At the PET-OMat-S (machine-learned potential) level, monoclinic Fe7 Ni1 (C2/m, #12) shows a volume of the conventional unit cell of 183.9 Å³ and a number of formula units Z of 2.
At the PET-OMat-S (machine-learned potential) level, cubic Ba1 Ni1 O6 Sr1 U1 (F-43m, #216) shows a volume of the conventional unit cell (40 atoms) of 582.6 Å³.
At the HSE06+D3 level, chalcopyrite AgAlSe2 (I-42d, #122) shows a volume of the conventional unit cell of 378.6 Å³, a number of formula units Z of 4 and a volume per atom of 23.66 Å³.
According to r²SCAN, PtCu4Zn2 (Immm) has a volume of the conventional unit cell of 176.4 Å³, a number of atoms in the cell of 14 and a volume per atom of 12.60 Å³.